When α-AgGaO2 (R-3m) is calculated with PBEsol, the volume of the unit cell (hexagonal axes) is 142.9 Å³, the number of atoms in the cell is 12 and the volume per atom is 11.91 Å³. We ran PBEsol on CdInTeSe (P4/mmm, #123) and found that its volume of the unit cell (4 atoms) is 102.0 Å³. We ran PET-MAD-S 1.6 (machine-learned potential) on Al5P4As (I-4, #82) and found that its volume of the unit cell is 419.5 Å³ and its number of formula units Z is 2. We ran r2SCAN on ZrFe5 (F-43m, #216) and found that its volume of the unit cell is 325.2 Å³, its number of atoms in the cell is 24 and its volume per atom is 13.55 Å³. We ran r²SCAN+rVV10 on La2O2Se (P-3m1, #164) and found that its volume of the unit cell is 102.9 Å³, its number of atoms in the cell is 5 and its volume per atom is 20.58 Å³. We ran r²SCAN+U on CaFeO3 (P-1, #2) and found that its volume of the unit cell is 128.0 Å³ and its number of atoms in the cell is 10. When InGa3Se4 (P6_3mc, #186) is calculated with r2SCAN, the volume of the unit cell (16 atoms) is 430.7 Å³. When ZrPt (Cmcm, #63) is calculated with PET-MAD-S 1.6 (machine-learned potential), the volume of the unit cell (Z = 4) is 153.5 Å³.